When Cu2Al3 is calculated with r²SCAN, the ΔV/V on formation from the elements is 2.93 %, the formation energy relative to the pure elements is -93.0 kJ/mol and the E(compound) − E(competing phases) is -0.90 kJ/mol. We ran r²SCAN on AuPb2 with Zn on 2 of 8 Au sites and Al on 2 of 16 Pb sites (remark: it fails the test of stability) and found that its ΔV/V on formation from the elements is 1.86 %, its formation energy relative to the pure elements is -0.0534 eV/atom and its E(compound) − E(competing phases) is 0.0752 eV/atom. When NiSb3 is calculated with r²SCAN, the ΔV/V on formation from the elements is -7.99 %, the formation energy relative to the pure elements is -50.4 kJ/mol, the E(compound) − E(competing phases) is 6.0 kJ/mol, the Young's modulus of elasticity is 101 GPa, the K is 79 GPa and the modulus of rigidity (G) is 39 GPa. When Cu3Sn with 6 of 30 Cu atoms replaced by Au and 2 of 10 Sn atoms by Al is calculated with r²SCAN, the ΔV/V on formation from the elements is -7.20 %, the formation energy relative to the pure elements is -0.0552 eV/atom and the E(compound) − E(competing phases) is 0.050 eV/atom. When Ni-substituted AuSn2 (2 of 8 Au sites) is calculated with r²SCAN, the ΔV/V on formation from the elements is -0.19 %, the formation energy relative to the pure elements is -0.1628 eV/atom and the E(compound) − E(competing phases) is 0.0134 eV/atom. We ran r²SCAN on Fe-substituted NiSn (4 of 10 Ni sites) (remark: it fails the test of stability) and found that its ΔV/V on formation from the elements is -7.87 %, its formation energy relative to the pure elements is -0.0859 eV/atom and its E(compound) − E(competing phases) is 0.0856 eV/atom. We ran r²SCAN on AuIn2 with 1 of 7 Au atoms replaced by Cu and 1 of 14 In atoms by Zn and found that its ΔV/V on formation from the elements is 1.22 %, its formation energy relative to the pure elements is -0.262 eV/atom and its E(compound) − E(competing phases) is 0.016 eV/atom. We ran r²SCAN on Zn-substituted NiSn (5 of 10 Ni sites) and found that its ΔV/V on formation from the elements is -5.10 %, its formation energy relative to the pure elements is -0.179 eV/atom and its E(compound) − E(competing phases) is -0.013 eV/atom. We ran r²SCAN on Au5Zn8 and found that its ΔV/V on formation from the elements is -0.955 %, its formation energy relative to the pure elements is -230 kJ/mol and its E(compound) − E(competing phases) is 22 kJ/mol. When Au-substituted PtIn2 (2 of 7 Pt sites) is calculated with r²SCAN, the ΔV/V on formation from the elements is -2.20 %, the formation energy relative to the pure elements is -0.530 eV/atom and the E(compound) − E(competing phases) is -0.0056 eV/atom. We ran r²SCAN on CuAl with 1 of 10 Cu atoms replaced by Au and 2 of 10 Al atoms by In and found that its ΔV/V on formation from the elements is -1.93 %, its formation energy relative to the pure elements is -0.203 eV/atom and its E(compound) − E(competing phases) is 0.046 eV/atom. When Sb-substituted Ni3In7 (7 of 14 In sites) is calculated with r²SCAN (remark: it fails the test of stability), the ΔV/V on formation from the elements is -13.29 %, the formation energy relative to the pure elements is -0.0393 eV/atom and the E(compound) − E(competing phases) is 0.2041 eV/atom. When NiZn is calculated with r²SCAN, the ΔV/V on formation from the elements is -7.31 %, the formation energy relative to the pure elements is -49.0 kJ/mol and the E(compound) − E(competing phases) is -30 kJ/mol. When Pt2Al3 with Ag on 2 of 8 Pt sites and Pb on 1 of 12 Al sites is calculated with r²SCAN (remark: it fails the test of stability), the ΔV/V on formation from the elements is 2.07 %, the formation energy relative to the pure elements is -0.7172 eV/atom and the E(compound) − E(competing phases) is 0.1331 eV/atom. We ran r²SCAN on Co3Sn2 and found that its ΔV/V on formation from the elements is -12.06 %, its formation energy relative to the pure elements is 13.95 kJ/mol and its E(compound) − E(competing phases) is 18.60 kJ/mol. When Ni-substituted Cu2Al3 (4 of 8 Cu sites) is calculated with r²SCAN, the ΔV/V on formation from the elements is 0.342 %, the formation energy relative to the pure elements is -0.458 eV/atom and the E(compound) − E(competing phases) is -0.038 eV/atom. When Cu-substituted Ag3Sn (9 of 18 Ag sites) is calculated with r²SCAN (remark: it fails the test of stability), the ΔV/V on formation from the elements is -6.57 %, the formation energy relative to the pure elements is 0.0440 eV/atom and the E(compound) − E(competing phases) is 0.070 eV/atom. We ran r²SCAN on AgIn with Au on 2 of 10 Ag sites (remark: it fails the test of stability) and found that its ΔV/V on formation from the elements is -2.89 %, its formation energy relative to the pure elements is -0.0499 eV/atom and its E(compound) − E(competing phases) is 0.080 eV/atom. When Pt3In7 is calculated with r²SCAN, the ΔV/V on formation from the elements is -6.64 %, the formation energy relative to the pure elements is -518 kJ/mol, the E(compound) − E(competing phases) is 10 kJ/mol, the Young's modulus of elasticity is 134 GPa, the K is 104 GPa and the modulus of rigidity (G) is 52 GPa. We ran r²SCAN on Ag-substituted Ni3Sn2 (6 of 12 Ni sites) (remark: it fails the test of stability) and found that its ΔV/V on formation from the elements is -8.07 %, its formation energy relative to the pure elements is -0.0772 eV/atom and its E(compound) − E(competing phases) is 0.094 eV/atom. We ran r²SCAN on Pt2Sn3 and found that its ΔV/V on formation from the elements is -4.70 %, its formation energy relative to the pure elements is -283.50 kJ/mol, its E(compound) − E(competing phases) is -3.10 kJ/mol, its Young's modulus of elasticity is 96.500 GPa, its K is 118.8 GPa and its modulus of rigidity (G) is 35.3 GPa. When Ni2Al3 with 2 of 8 Ni atoms replaced by Zn and 6 of 12 Al atoms by Sb is calculated with r²SCAN (remark: it fails the test of stability), the ΔV/V on formation from the elements is -6.61 %, the formation energy relative to the pure elements is -0.228 eV/atom and the E(compound) − E(competing phases) is 0.20 eV/atom. When Au7In3 with 13 of 42 Au atoms replaced by Cu and 4 of 18 In atoms by Zn is calculated with r²SCAN (remark: it fails the test of stability), the ΔV/V on formation from the elements is -4.30 %, the formation energy relative to the pure elements is -0.1495 eV/atom and the E(compound) − E(competing phases) is 0.0198 eV/atom. We ran r²SCAN on Pd3Pb with 2 of 15 Pd atoms replaced by Fe and 1 of 5 Pb atoms by Sn (remark: it fails the test of stability) and found that its ΔV/V on formation from the elements is -10.2 %, its formation energy relative to the pure elements is -0.254 eV/atom and its E(compound) − E(competing phases) is 0.078 eV/atom.